Simulation summary

r2SCAN run on ZrS (zirconium monosulfide) in P4/nmm finished: permittivity at 633 nm (ε1) = -6.2, permittivity at 633 nm (ε2) = 13
r2SCAN run on La3Ag2Ga in P4/mmm finished: permittivity at 633 nm (ε1) = -5.6, permittivity at 633 nm (ε2) = 15
r2SCAN run on Ba2CaAl2Ge2 in Immm finished: permittivity at 633 nm (ε1) = 9.9, permittivity at 633 nm (ε2) = 18
r2SCAN run on Sr3O2F in Cmcm finished: permittivity at 633 nm (ε1) = 1.4, permittivity at 633 nm (ε2) = 0.44
r2SCAN run on BaAg6Au6 in Immm finished: permittivity at 633 nm (ε1) = -14, permittivity at 633 nm (ε2) = 11
r2SCAN run on Nb5Al3B in P63/mcm finished: permittivity at 633 nm (ε1) = -0.58, permittivity at 633 nm (ε2) = 28
r2SCAN+U run on Sr3Fe2ZrO9 in P-3m1 finished: permittivity at 633 nm (ε1) = 1.9, permittivity at 633 nm (ε2) = 2.8
r2SCAN run on La2IrPdP2 in P-6m2 finished: permittivity at 633 nm (ε1) = 2.0, permittivity at 633 nm (ε2) = 10
r2SCAN run on BiNiSe in P213 finished: permittivity at 633 nm (ε1) = 5.4, permittivity at 633 nm (ε2) = 21
r2SCAN run on Ni4Pt5Zn in P4/mmm finished: permittivity at 633 nm (ε1) = -11, permittivity at 633 nm (ε2) = 21
r2SCAN run on Ca3Ag11 in Immm finished: permittivity at 633 nm (ε1) = -15, permittivity at 633 nm (ε2) = 7.4
r2SCAN run on Ca2Ni2Al in C2/c finished: permittivity at 633 nm (ε1) = -7.9, permittivity at 633 nm (ε2) = 17
r2SCAN run on Nb2CuGa3 in P63/mmc finished: permittivity at 633 nm (ε1) = 10, permittivity at 633 nm (ε2) = 24
r2SCAN run on Eu3Pd2 in R-3 finished: permittivity at 633 nm (ε1) = -2.6, permittivity at 633 nm (ε2) = 15
r2SCAN run on HfNi3 in P63/mmc finished: permittivity at 633 nm (ε1) = 3.5, permittivity at 633 nm (ε2) = 31
r2SCAN run on TiCo3B2 in P6/mmm finished: permittivity at 633 nm (ε1) = -2.9, permittivity at 633 nm (ε2) = 23
r2SCAN run on MgTaB4 in P6/mmm finished: permittivity at 633 nm (ε1) = 3.3, permittivity at 633 nm (ε2) = 20
r2SCAN run on Ti2V4C3P3 in C2/c finished: permittivity at 633 nm (ε1) = 2.1, permittivity at 633 nm (ε2) = 20
r2SCAN run on HfZr3Ge2C2 in P3m1 finished: permittivity at 633 nm (ε1) = 3.5, permittivity at 633 nm (ε2) = 21
r2SCAN run on CaRhN in P4/mmm finished: permittivity at 633 nm (ε1) = -6.1, permittivity at 633 nm (ε2) = 14
r2SCAN+rVV10 run on Sc5GeBi4 in I4/m finished: permittivity at 633 nm (ε1) = 8.1, permittivity at 633 nm (ε2) = 14
r2SCAN run on ThPSe in P4/nmm finished: permittivity at 633 nm (ε1) = 5.9, permittivity at 633 nm (ε2) = 3.3
r2SCAN run on CaNiAgGe in P4/nmm finished: permittivity at 633 nm (ε1) = -6.8, permittivity at 633 nm (ε2) = 11
r2SCAN run on TiNi4Pt3 in I4/mmm finished: permittivity at 633 nm (ε1) = -11, permittivity at 633 nm (ε2) = 32